Computed values

Compound  Symmetry  Method  Result
InNaS2  R-3m  DFT-r2SCAN  conventional cell volume (hexagonal axes) 251.9 Å³; number of atoms in the cell 12
Sc6TaNbO2  Fm-3m  DFT-r2SCAN  conventional cell volume 692.1 Å³; number of atoms in the cell 40
W7Ba5K4O28  P-4  DFT-r2SCAN  conventional cell volume 780.1 Å³; number of atoms in the cell 44; volume per atom 17.73 Å³
PtPdIr2O8  Immm  DFT-PBEsol  conventional cell volume (Z = 2) 256.4 Å³
MnCo2Pt9  P4/mmm  DFT-PBEsol  conventional cell volume (12 atoms) 170.7 Å³
InMg2N  P63/mmc  DFT-r2SCAN  conventional cell volume 135.8 Å³; number of formula units Z 2
SnCdS2  P4mm  rev-vdW-DF2  conventional cell volume 97.79 Å³; number of atoms in the cell 4; volume per atom 24.45 Å³
GaIn3Ti2Dy  Fmm2  PET-OMat-S (machine-learned potential)  conventional cell volume (28 atoms) 586.4 Å³
Bi2CaSiO6  Cmc21  r2SCAN+rVV10  conventional cell volume (Z = 4) 568.0 Å³
RaMgSbH  P3m1  DFT-PBEsol  conventional cell volume 104.2 Å³; number of atoms in the cell 4; volume per atom 26.05 Å³
Al5Ti2  R-3m  EAM (force field)  conventional cell volume (hexagonal axes, Z = 3) 359.6 Å³
WMoZrO8  P3m1  PET-OMat-S+D3(BJ) (machine-learned potential)  conventional cell volume 186.0 Å³; number of formula units Z 1; volume per atom 16.91 Å³